{"compound": "Pd4Ag3", "space_group": "I4/mmm", "method": "r²SCAN", "Pd–Pd nearest-neighbor distance [Å]": 2.78, "Ag–Ag nearest-neighbor distance [Å]": 2.80}
{"compound": "TiTa2Ir", "space_group": "Ama2", "method": "r²SCAN", "avg. Bader charge (Ti) [e]": 1.22, "avg. Bader charge (Ta) [e]": 0.62, "avg. Bader charge (Ir) [e]": -2.46}
{"compound": "Li2Cu2Br5", "space_group": "P-1", "method": "r2SCAN+rVV10 shifted to the HSE06 gap", "photon energy hν at the 10 per micron onset of direct absorption [eV]": 0.80, "ideal solar cell efficiency for a 0.5 μm thick absorber with direct absorption only [%]": 22.6}
{"compound": "orthorhombic Sr2Si", "space_group": "Pnma", "system": "electrons", "method": "r2SCAN + SOC", "remark": "The undoped crystal's own electrons and holes change the coefficient by 10 μV/K or more up to 10¹⁹ per cm³ at 900 K, and the second set's often at heavier doping and lower temperature too. Those values hang on the gap, and on giving electrons and holes the same relaxation time. r2SCAN usually makes a gap too narrow", "Seebeck coefficient (1e+18 cm⁻³ doping, 600 K) [μV/K]": -440, "Seebeck coefficient (1e+19 cm⁻³ doping, 600 K) [μV/K]": -256, "Seebeck coefficient (1e+20 cm⁻³ doping, 600 K) [μV/K]": -108, "Seebeck coefficient (1e+21 cm⁻³ doping, 600 K) [μV/K]": -80}
{"compound": "Co2PdNiGe8", "space_group": "C2", "method": "r²SCAN", "formation enthalpy [eV atom⁻¹]": -0.1}
{"compound": "Sc3RuSi3 (100)", "space_group": "Pnma", "system": "terminated by Sc over RuSi", "method": "r²SCAN", "outward relaxation of surface Sc atoms relative to the slab center [Å]": 0.09}
{"compound": "ScGaO3", "space_group": "P63/mmc", "method": "r²SCAN", "modulus of rigidity [GPa]": 92.9, "Young's modulus (Y) [GPa]": 242, "ν": 0.30, "ρ [g/cm^3]": 4.91, "inverse volume compressibility [GPa]": 203, "elastic anisotropy index Aᵁ": 0.16}
{"compound": "non-crystalline B2O3–SiO2–MgO (46 mol% B2O3, 29.2 mol% SiO2, 24.8 mol% MgO)", "method": "r2SCAN+rVV10", "remark": "a learned potential made the glass", "phonon heat capacity Cv(500 K) in the harmonic approximation [J g⁻¹ K⁻¹]": 1.14, "phonon heat capacity Cv(600 K) in the harmonic approximation [J g⁻¹ K⁻¹]": 1.23}